First-principles data

Crystal & Symmetry & Case & Theory & Result \\
\hline
Cs₂Pd₃Se₄ & Fmmm & at 300 K & r2SCAN+rVV10 & size of cubic forces relative to harmonic forces in per cent for classical thermal motion 22; four-phonon percentage of the total scattering rate of heat-carrying phonons 13; percentage of lattice thermal conductivity from wave-like tunnelling 4 \\
P₃Sb & R3 & - & r2SCAN+D4 & ω_max(Γ) of the simulation cell 409.6 cm^-1 \\